Simulation summary

formula; space group; theory; result
rhombohedral bismuth copper fluoride (BiCuF6); R-3, No. 148; r2SCAN; "cell volume V (hexagonal axes, Z = 3) 344.2 Å³; volume per atom 14.34 Å³"
tetragonal tin dichloride (SnCl2); P4/nmm, No. 129; HSE06+D3; volume of the conventional unit cell (Z = 2) 146.0 Å³
triclinic Sn3Pt4GeSe4; P1, No. 1; r2SCAN; unit cell volume (12 atoms) 245.2 Å³
EuH2; Pnma; SevenNet-l3i5+D3(BJ) (machine-learned potential); "cell volume V (12 atoms) 154.9 Å³; volume per atom 12.91 Å³"